According to r2SCAN+D3(BJ), Cu substituting for Zn in La5Zn2Sn (I4/mcm) (1 in 8) has a substitution energy E_sub of 0.45 eV. According to r2SCAN, Sr2InGe (P21/m) has a ρ(300 K) for 8 nm × 8 nm wire from r2SCAN of 100.8 μΩ cm. At the HSE06 level, tetragonal AgZn2InS4 (I-4) shows a high-frequency dielectric constant of 5.48, a frequency of the softest optical mode at the Brillouin-zone center of 58 1/cm and a maximum zone-center phonon frequency with LO-TO splitting of 347 1/cm. According to r2SCAN, orthorhombic Sc2SeS2 (Immm) has an rms atomic displacement of scandium per Cartesian direction at 0 K of 0.047 Å, an rms atomic displacement of selenium per Cartesian direction at 0 K of 0.048 Å and an rms atomic displacement of sulfur per Cartesian direction at 0 K of 0.050 Å. At the r2SCAN level, Cd4BeS5 (I-4) shows a theoretical E_gap of 2.04 eV. At the r2SCAN level, orthorhombic RhGeO4 (Cmmm) shows an absorptance averaged over the solar spectrum in the opaque limit of 76 %, a fraction of daylight transmitted by a 10-nm-thick film of 75 % and an interband ε_2 averaged over 800–2500 nm of 8.1. According to r2SCAN, Cr2Co (Fd-3m) (-1.5% biaxial strain in the (111) plane) (remark: doubtful: the average over energy may be far from the value at the Fermi level itself, and can even change the other way) has a near-Fermi-level density of states (DOS, window half-width ≈ 0.2 eV) of 0.915 states/eV per atom. According to r2SCAN, monoclinic Sc2Cr4Fe3C3 (C2/c) has an atomic volume of 11.7 Å³/atom. At the r2SCAN level, orthorhombic Sr3VO6 (Cmc21) shows a m_h* along c of 11 m_0 and a hole mass along the a-axis of 17 m_0. According to r2SCAN, the (221) facet of cubic NiBe3 (Pm-3m) (no spin) has a work function Φ of 4.83 eV. At the r2SCAN with HSE06 band edges level, phosphorus on the nitrogen site in tetragonal AlN (aluminum nitride) (P42/mnm) (remark: further charges may be stable) shows a (+1/0) charge transition level above the VBM of 1.20 eV and a (+1/0) charge transition level below the CBM of 4.00 eV. According to PET-OMat-S (machine-learned potential), tetragonal BaAg2O2 (I41/amd) (remark: without LO-TO splitting) has a highest phonon wavenumber at q = 0 (without LO–TO splitting) of 500 1/cm. According to r2SCAN, Ce2VWN6 (P21/c) has an absorptive part of the interband relative permittivity at 0.5 eV of 17, an absorptive part of the interband relative permittivity at 0.75 eV of 14, an absorptive part of the interband relative permittivity at 1 eV of 12, an absorptive part of the interband relative permittivity at 1.25 eV of 12, an absorptive part of the interband relative permittivity at 1.5 eV of 16 and an absorptive part of the interband relative permittivity at 2 eV of 17. According to r2SCAN, triclinic Zr48Si15As (P1) has a ρ of 6.12 g/cm³, an E_hull (compound itself excluded from the hull) of 21 meV per atom, an atomization energy per atom of 6.02 eV per atom and a density of states at the Fermi level of 1.00 per eV per atom. According to r2SCAN, monoclinic CaPtF5 (C2/c) has a hull distance of 106 meV per atom, an atomization energy per atom of 4.30 eV per atom, a ρ of 4.92 g/cm³ and a ΔH_f (incl. SOC) of -2.578 eV per atom. At the r2SCAN+U level, 8H-BaMnO3 (P63/mmc) (at 600 K) shows a median heat-carrier MFP of 8.0 nm, a median phonon group velocity (heat-carrying modes) of 2.6 km s⁻¹ and a median relaxation time τ of the heat carriers of 3.4 ps. At the r2SCAN level, tetragonal Cr2Ni9Al (P4/mmm) shows a CIE 1976 lightness of 86, a CIELAB red-green coordinate a* of -1, a CIELAB b* of 3 and a chroma (C*_ab) of 3. According to r2SCAN, tetragonal La2Ir3PdAl4 (P-4m2) has an absorptive part of the interband relative permittivity at 0.5 eV of 75, an absorptive part of the interband relative permittivity at 0.75 eV of 50, an absorptive part of the interband relative permittivity at 1 eV of 32, an absorptive part of the interband relative permittivity at 1.25 eV of 23, an absorptive part of the interband relative permittivity at 1.5 eV of 21 and an absorptive part of the interband relative permittivity at 2 eV of 17. At the MACE-MPA-0 (machine-learned potential) level, hexagonal Ta3Co2In3 (P-62m) shows a wavenumber of the lowest-lying optical phonon at the Brillouin zone centre (negative if imaginary) of 72.74 1/cm. According to r2SCAN, orthorhombic Y2Cu5Zn5 (Pmmm) has a distance between the nearest copper and zinc atoms of 2.50 Å, a closest Zn–Zn contact distance of 2.55 Å and a distance between the nearest yttrium and zinc atoms of 2.93 Å. At the PBEsol+DMFT at 600 K with a fixed double counting level, L21 Fe2TiAl (double counting: fixed, bands: pbesol, kelvin: 600) shows a proportion of states on the magnetic ions at the poorer edge of the DMFT band gap, defined as 0 if the gap is absent or set by a broad band of 0.00 %. At the r2SCAN+rVV10 level, tetragonal In2GaBi (P4/mmm) shows a Fermi-level density of states of 0.42 per eV per atom. At the r2SCAN+rVV10 and r2SCAN level, monoclinic HgZnTe2 (Cm) shows a maximum longitudinal piezoelectric modulus e of 0.09 C m⁻², an effective d_33 along the optimum direction of 1.9 pC/N, a largest shear component of the piezoelectric strain tensor of 3.2 pC/N, a magnitude of the hydrostatic piezoelectric coefficient d_h of 0.3 pC/N, an effective g_33 along the optimum direction of 14.2 mV m/N and a largest squared thickness coupling factor of 0.1 %. According to HSE06+SOC, rhombohedral Bi4Te3Se3 (R3m) has a Seebeck coefficient S of the undoped material at 300 K of 25 μV/K. According to MGGAC, tetragonal FeCo3Al2 (P4/mmm) (remark: doubtful) has a spin polarization ratio near the Fermi energy of 31.97 %. At the r2SCAN level, tetragonal La5Co2Pd (I4/mcm) shows an atomic volume of 25.8 Å³/atom. According to HSE06, rhombohedral RbBrI6 (R-3m) (on the lattice of KBrI6) has a theoretical lowest direct bandgap of 1.975 eV and a hole conductivity effective mass (directional harmonic mean) of 1.688 m_0. At the r2SCAN level, V7Cr (I4/mmm) (+3% biaxial strain in the (001) plane) shows an atomic volume of 13.3 Å³/atom. At the r2SCAN+rVV10 level, cubic KTcO3 (Pm-3m) shows a ρ of 5.28 g/cm³, an E_hull (compound itself excluded from the hull) of -34 meV per atom, an atomization energy per atom of 5.08 eV per atom and a density of states at the Fermi level of 0.28 per eV per atom. At the r2SCAN+rVV10 level, Ir(001) on GeO2(101) (rutile structure) shows a vertical distance across the interface of 1.67 Å. According to r2SCAN+rVV10, monoclinic TlSn2Cl6 (C2/m) has an unscreened free-carrier plasma energy ħω_p of 2.76 eV, a lowest bare plasma energy over all polarisations of 0.10 eV, a first (lowest) plasmon energy of 2.40 eV, an interband threshold energy E_ib of 3.98 eV, a transparency bandwidth above the plasmon resonance of 1.58 eV and an absorptance averaged over the solar spectrum in the opaque limit of 69 %. At the r2SCAN level, Y3Pd2PtIn3 (P-62m) shows a ρλ along the worst axis of 22.5 ×10⁻¹⁶ Ω m².